Calculated properties

DD-RSH-CAM gives the Cl vacancy in LiCl·H2O in Cmcm, orthorhombic a trap level E_t − E_v (+1/-1) of 6.14 eV and a trap depth E_c − E_t (+1/-1) of 3.11 eV.

r2SCAN predicts that the Li interstitial in a-Nb2O5 (mean across sites) (remark: the same calculation in HSE06 failed its lab check; a learned potential made the glass) has a trap level E_t − E_v (+1/0) of 3.10 eV.

r2SCAN with HSE06 band edges gives Mo on Y's site in Y2Mo3O12 in P-421m an acceptor ionization energy (0/-1) of 4.80 eV and a trap depth E_c − E_t (0/-1) of 0.22 eV.

DD-RSH-CAM predicts that a F dopant on a S site in r-boron monosulfide in R-3m, rhombohedral has a trap level E_t − E_v (+1/0) of 1.34 eV, a donor ionization energy (+1/0) of 1.99 eV, an acceptor ionization energy (0/-1) of 2.30 eV and a trap depth E_c − E_t (0/-1) of 1.03 eV.

r2SCAN+rVV10 with HSE06 band edges predicts that a Li dopant on a Sr site in S5SeSr6 in C2/m, monoclinic (Wyckoff position 8j (0.25, 0.33, 0.75)) has an acceptor ionization energy (0/-1) of 0.68 eV and a trap depth E_c − E_t (0/-1) of 2.67 eV.

r2SCAN+rVV10 with HSE06 band edges gives a Pr dopant on a Mg site in magnesium chloride diammoniate in C2/m, monoclinic (remark: The perfect crystal gains by a distortion that a defect or a carrier set off in another calculation, so it is probably unstable at 0 K, and these numbers are for the undistorted form; 4f levels left out) a trap level E_t − E_v (+1/0) of 5.08 eV and a donor ionization energy (+1/0) of 1.29 eV.

PBE0 predicts that a pair made of a Ca dopant on a Zr site and a Si dopant on a Zr site in monoclinic zirconium dioxide in P21/c, monoclinic (remark: the host may rearrange around Ca_Zr–Si_Zr(0)) has a trap level E_t − E_v (0/-2) of 1.94 eV.

r2SCAN with HSE06 band edges predicts that a Zr dopant on a Mg site in MgSe8Zn7 in F-43m, cubic (remark: further charges may be stable) has a trap level E_t − E_v (+2/+1) of 1.49 eV, a trap depth E_c − E_t (+2/+1) of 1.00 eV, a trap level E_t − E_v (+1/0) of 2.31 eV and a donor ionization energy (+1/0) of 0.18 eV.

DD-RSH-CAM gives Al on V's site in AlVO4 in P-1 (site 2i at 0.2 0.1 0.84) a trap level E_t − E_v (-1/-2) of 3.70 eV and a trap depth E_c − E_t (-1/-2) of 2.92 eV.

HSE06 predicts that the As vacancy in AsMgPSi in Cc, monoclinic has an acceptor ionization energy (0/-1) of 1.16 eV and a trap depth E_c − E_t (0/-1) of 0.70 eV.

DD-RSH-CAM gives the S vacancy in Hg3MgS4 in P-43m, cubic a trap level E_t − E_v (+2/0) of 1.44 eV and a trap depth E_c − E_t (+2/0) of 0.27 eV.

r2SCAN with HSE06 band edges gives a S dopant on an As site in AsRuV in F-43m, cubic (remark: further charges may be stable) a trap level E_t − E_v (+1/0) of 1.16 eV and a donor ionization energy (+1/0) of 0.01 eV.